DFT results

| compound | symmetry | method | unit cell volume (hexagonal axes, 24 atoms) [Å³] | volume per atom [Å³] |
|---|---|---|---|---|
| Al2Mo3Ru3 | R32, rhombohedral | r2SCAN | 348.2 | 14.51 |